1. ZnCd₂S₃ (space group Imm2, orthorhombic), Ni_Zn, in the growth that favours it most: r²SCAN with HSE06 band edges defect formation energy ΔHD,q (q = +1, EF = EV) 0.12 eV, defect formation energy ΔHD,q (q = 0, EF = EV) 0.43 eV, defect formation energy ΔHD,q (q = -1, EF = EV) 2.64 eV
2. Sc2O2S (space group P63/mmc), Sc vacancy, in the growth that favours it most: r²SCAN with HSE06 band edges defect formation energy ΔHD,q (q = +1, EF = EV) 3.38 eV, defect formation energy ΔHD,q (q = 0, EF = EV) 4.88 eV, defect formation energy ΔHD,q (q = -1, EF = EV) 5.43 eV, defect formation energy ΔHD,q (q = -2, EF = EV) 5.72 eV, defect formation energy ΔHD,q (q = -3, EF = EV) 6.68 eV
3. GaCd₂AgS₄ (space group I4̄2m, tetragonal), V_Cd, in the growth that favours it most: r²SCAN with HSE06 band edges (remark: further charges may be stable) defect formation energy ΔHD,q (q = -2, EF = EV) 3.77 eV
4. Zn₃MgSe₄ (space group P4̄3m, cubic), Al_Zn, in the growth that favours it most: r²SCAN with HSE06 band edges defect formation energy ΔHD,q (q = +1, EF = EV) -1.73 eV, defect formation energy ΔHD,q (q = 0, EF = EV) 0.88 eV, defect formation energy ΔHD,q (q = -1, EF = EV) 4.30 eV
5. α-Si3N4 (space group P31c), N vacancy, site 2a at 0 0 0.29, in the growth that favours it most: r²SCAN with HSE06 band edges defect formation energy ΔHD,q (q = +1, EF = EV) 0.81 eV, defect formation energy ΔHD,q (q = 0, EF = EV) 3.46 eV, defect formation energy ΔHD,q (q = -1, EF = EV) 6.72 eV, defect formation energy ΔHD,q (q = -2, EF = EV) 11.81 eV, defect formation energy ΔHD,q (q = -3, EF = EV) 17.23 eV
6. Y3GaS6 (space group Cmc21), V on Ga's site, in the growth that favours it most: r²SCAN with HSE06 band edges defect formation energy ΔHD,q (q = +2, EF = EV) -0.99 eV, defect formation energy ΔHD,q (q = +1, EF = EV) -0.26 eV, defect formation energy ΔHD,q (q = 0, EF = EV) 0.83 eV, defect formation energy ΔHD,q (q = -1, EF = EV) 3.18 eV, defect formation energy ΔHD,q (q = -2, EF = EV) 6.36 eV, defect formation energy ΔHD,q (q = -3, EF = EV) 9.81 eV
7. ZrSr₂O₄ (space group Pbam, orthorhombic), Zr_Sr, in the growth that favours it most: r²SCAN with HSE06 band edges (remark: further charges may be stable) defect formation energy ΔHD,q (q = +2, EF = EV) -7.03 eV, defect formation energy ΔHD,q (q = +1, EF = EV) -2.64 eV, defect formation energy ΔHD,q (q = 0, EF = EV) 2.37 eV
8. YRbO₂ (space group R3̄m, rhombohedral), Cr_Y, in the growth that favours it most: r²SCAN with HSE06 band edges defect formation energy ΔHD,q (q = +3, EF = EV) -3.05 eV, defect formation energy ΔHD,q (q = +2, EF = EV) -2.13 eV, defect formation energy ΔHD,q (q = +1, EF = EV) -0.74 eV, defect formation energy ΔHD,q (q = 0, EF = EV) 1.16 eV, defect formation energy ΔHD,q (q = -1, EF = EV) 5.45 eV
9. sanmartinite (WZnO₄), Cr_Zn, in the growth that favours it most: r²SCAN with HSE06 band edges (remark: further charges may be stable) defect formation energy ΔHD,q (q = +4, EF = EV) -5.70 eV, defect formation energy ΔHD,q (q = +3, EF = EV) -5.22 eV, defect formation energy ΔHD,q (q = +2, EF = EV) -4.36 eV, defect formation energy ΔHD,q (q = +1, EF = EV) -3.10 eV, defect formation energy ΔHD,q (q = 0, EF = EV) 0.63 eV
10. ZnBaTe₂O₇ (space group Ama2, orthorhombic), S_O, site 8c at 0.01 0.14 0.69, in the growth that favours it most: r²SCAN with HSE06 band edges (remark: further charges may be stable) defect formation energy ΔHD,q (q = +2, EF = EV) 2.03 eV, defect formation energy ΔHD,q (q = +1, EF = EV) 3.78 eV, defect formation energy ΔHD,q (q = 0, EF = EV) 4.86 eV
11. ZnCdS₂ (space group Pmc2₁, orthorhombic), V_S, site 2a at 0 0.18 0.39, in the growth that favours it most: r²SCAN with HSE06 band edges (remark: further charges may be stable) defect formation energy ΔHD,q (q = +2, EF = EV) -1.00 eV, defect formation energy ΔHD,q (q = +1, EF = EV) 0.59 eV, defect formation energy ΔHD,q (q = 0, EF = EV) 1.52 eV
12. GaLiSi₂O₆ (space group C2/c, monoclinic), V_O, site 8f at 0.13 0.26 0.67, in the growth that favours it most: r²SCAN with HSE06 band edges (remark: further charges may be stable; The perfect crystal gains by a distortion that a defect or a carrier set off in another calculation, so it is probably unstable at 0 K, and these numbers are for the undistorted form) defect formation energy ΔHD,q (q = +2, EF = EV) -5.50 eV, defect formation energy ΔHD,q (q = +1, EF = EV) -0.96 eV, defect formation energy ΔHD,q (q = 0, EF = EV) 1.80 eV
13. PdB2O4 (space group I-42d), Pd vacancy, site 4a at 0 0 0, in the growth that favours it most: r²SCAN with HSE06 band edges (remark: further charges may be stable) defect formation energy ΔHD,q (q = -1, EF = EV) 3.82 eV, defect formation energy ΔHD,q (q = -2, EF = EV) 5.08 eV
14. RuPS (space group P2₁/c, monoclinic), Cl_S, in the growth that favours it most: r²SCAN with HSE06 band edges defect formation energy ΔHD,q (q = +1, EF = EV) 0.94 eV, defect formation energy ΔHD,q (q = 0, EF = EV) 1.72 eV, defect formation energy ΔHD,q (q = -1, EF = EV) 2.82 eV
15. Ag₆W₃O₂₀Te₄ (space group C2/c, monoclinic), Sb_Te, site 8f at 0.23 0.37 0.65, in equilibrium with the phases into which the crystal would decompose: r²SCAN with HSE06 band edges (remark: further charges may be stable) defect formation energy ΔHD,q (q = 0, EF = EV) 1.77 eV, defect formation energy ΔHD,q (q = -1, EF = EV) 2.69 eV
16. Y₂SrO₄ (space group Fd3̄m, cubic), Tb_Y, in the growth that favours it most: r²SCAN with HSE06 band edges defect formation energy ΔHD,q (q = 0, EF = EV) 0.08 eV